DFT results

phonons alone in r2SCAN, at 300 K gives Ba4O3 (R-3m) a mean free path of electrons at 300 K in r2SCAN, with any correction for spin-orbit coupling of 4.3 nm and a phonon-limited resistivity at 300 K in r2SCAN, with any correction for spin-orbit coupling of 83.29 μΩ cm.